Calculated properties

According to GGA-PBEsol, PbWF6 (space group P312) has a unit-cell volume (8 atoms) of 137.7 Å³. According to GGA-PBEsol, Y5Sn3 (space group P63/mcm) has a unit-cell volume of 439.4 Å³ and a number of atoms in the cell of 16. According to r²SCAN, Mo<sub>6</sub>RhAl (space group Pm-3) has a unit cell volume (Z = 1) of 121.4 Å³. According to BLYP, ZrTiSi (space group P-62m) has a unit cell volume of 164.9 Å³ and a number of atoms in the cell of 9.